Computed values

URhIn (space group P6̄2m) | r2SCAN | field gradient Vzz (In): 1.27 ×10²¹ V/m² | field gradient's asymmetry (In): 0.08 | quadrupole coupling size (In): 23.8 MHz | highest NQR line (In): 3.96 MHz
P4/nmm ZrSiSe(001) on R3m GeTe(11-20) | r2SCAN+rVV10 | shortest distance across: 3.30 Å | interface dipole: 0.154 eV
I4/m Ta4N5(001) on Pn-3m SiC2N4(100) | r2SCAN+rVV10 with HSE06 band edges (remark: this method failed a lab check: a barrier's change between two metals on one substrate) | electron barrier: 3.13 eV | hole barrier: 2.43 eV
Cu (001)/Mo₂N (101) | r2SCAN+rVV10 | work of separation: 2.90 J/m² | work of adhesion (at most twice the metal's surface energy): 2.90 J/m² | contact angle: 64.0 degrees | spacing: 1.67 Å
RaZr(PO₄)₂ (space group C2/m) | r2SCAN | energy above hull: 0.0 meV/atom | cohesive energy: 6.12 eV/atom | density: 4.50 g/cm³ | formation energy with spin-orbit coupling: -3.066 eV/atom
AgCr(SeO3)2 (space group Pna21) | r2SCAN+U | hole mass (along c): 2.7 m_e | hole mass (along b): 3.2 m_e
Ni₂Mn₃Fe(PO₄)₆ (space group P1) | r2SCAN+U | nearest neighbours (P–O): 1.49 Å | nearest neighbours (Mn–O): 1.83 Å | nearest neighbours (Fe–O): 1.91 Å | nearest neighbours (Ni–O): 2.05 Å
Tl₂SeO₄ (space group Pnma) | r2SCAN0 (remark: it relaxed far from the starting structure) | theoretical least direct gap: 5.70 eV
Co₅Pt₄ (space group I4/mmm) | r2SCAN | density: 15.23 g/cm³ | energy above competing phases: 23 meV/atom | cohesive energy: 5.26 eV/atom | states at Fermi level: 0.78 per eV per atom
InIrO (space group P3̄) | r2SCAN | magnetic moment: 0.00 μB/atom
InOF (space group Fddd), neutral fluorine vacancy defect, in the fluorine-rich limit | r2SCAN | unrelaxed formation energy: 4.73 eV
Cu₂GeTe₃ (101)/Ge (111) interface | r2SCAN+rVV10 (remark: this method failed a lab check: work of separation) | work of separation: 1.80 J/m²
B4PAsSb2 (space group Amm2), +1.5% biaxial strain in the (010) plane | PBEsol | theoretical smallest direct gap: 0.564 eV
LaAgSnSe₃ (space group P2₁/m), temperature: 300 K | r2SCAN+rVV10 | lattice thermal conductivity within one 100 nm grain (a): 0.56 W/(m K) | lattice thermal conductivity within one 100 nm grain (b): 0.91 W/(m K) | lattice thermal conductivity within one 100 nm grain (c): 0.63 W/(m K)
Li2MgNbO2F3 (space group Imm2) | r2SCAN | volume: 9.8 Å³/atom
Al₃W₂Mo (space group P2/m) | r2SCAN | mean distance from the Al site to its first shell of neighbours: 2.864 Å
Rb₂LiGa₃F₁₂ (space group R3̄m) | r2SCAN | mean Bader charge (Rb): 0.94 e | mean Bader charge (Li): 0.92 e | mean Bader charge (Ga): 2.20 e | mean Bader charge (F): -0.79 e
CsKGeCl₆ (space group F4̄3m) | HSE06+BSE | binding energy of the lowest direct exciton: 1.490 eV | energy of the lowest bright exciton: 2.673 eV
CoNi2 (space group I4/mmm), +1% biaxial strain in the (001) plane, other dimensions held | SevenNet-0 (machine-learned potential) | energy relative to the unstrained cell: 2.900 meV/atom | mean in-plane stress, positive in tension: 4.204 GPa
TiIrZn (space group Pnma), double counting: fixed, bands: r2scan, kelvin: 600 | r2SCAN+DMFT at 600 K with a fixed double counting | magnetic ions' share of the states at the poorer edge of the gap by DMFT, taken as 0 if there is no gap or a wide band sets it: 0.00 %
Os₂Ge₃ (space group Pbcn) | r2SCAN | electron density of states mass: 0.67 m_e | effective density of conduction states at 300 K: 1.4e+19 per cm³ | distance to the next conduction band: 0.00 eV | hole mass: 0.50 m_e | hole density of states mass: 0.52 m_e | effective density of valence states at 300 K: 9.4e+18 per cm³
MnPtZnGa (space group I4̄m2) | r2SCAN | mean interband ε2 from 800 to 2500 nm: 31
Sr2SnO4 (space group P21/c), +1.6% uniaxial strain along [010] | r2SCAN | electron effective mass: 0.41 m_e
Ba₂Sc₂SnSb (space group P4/nmm) | r2SCAN+rVV10 (remark: the magnetic order is undecided) | magnetic moment: 0.00 μB/atom